## Ti6BiSb (Amm2)
r2SCAN meta-GGA results
states at Fermi level with spin-orbit coupling: 0.66 per eV per atom

## SnS2 (I-42d)
r2SCAN+rVV10 results
gap slope with pressure: -144 meV/GPa
calculated gap slope with log volume: 2.18 eV
calculated least direct gap slope with log volume: 2.18 eV
hydrostatic bulk modulus: 15.1 GPa
lab value: SnS2 (P-3m1): bulk modulus = 27.9 GPa

## KNaAs3 (Fmmm)
r2SCAN+rVV10 results
volume: 26.9 Å³/atom

## C8H21NO4Te (P-1)
HISS+SOC results
calculated band gap: 5.64 eV

## Na2V3Br8 (R-3m)
r2SCAN+U+rVV10 results
nearest neighbours (V–Br): 2.65 Å
nearest neighbours (Na–Br): 2.94 Å

## GaAl3P2Bi2 (R3m), biaxial ε_∥ = -1.5%, (0001) plane
SG4 results
energy relative to the unstrained cell: 4.513 meV/atom
mean in-plane stress, positive in tension: -1.896 GPa

## Mg2CoF6 (R3), at T = 300 K
r2SCAN+U results
lattice thermal conductivity (a): 6.3 W/(m K)
lattice thermal conductivity (b): 6.3 W/(m K)
lattice thermal conductivity (c): 5.8 W/(m K)

## Mg2ThS4 (Cmmm)
MGGAC results
calculated band gap: 3.20 eV

## CuCrGeS4 (Imma)
r2SCAN meta-GGA results
energy above hull: 0.0 meV/atom
cohesive energy: 3.95 eV/atom
density: 4.30 g/cm³

## YCu2Zn3 (P6/mmm), gold dopant on a copper site (AuCu), 1-in-12 replacement
r2SCAN meta-GGA results
substitution energy: -0.55 eV

## YScNi2Zn (Imm2)
r2SCAN meta-GGA results
electrons per atom (filled shells, Zn 3d): 9.9
band centre from the Fermi level (filled shells, Zn 3d): -7.31 eV

## Y5Ir4Cu (P4/mmm), 193Ir Mössbauer spectrum
r2SCAN meta-GGA results
mean isomer shift against Ir metal: 1.47 mm/s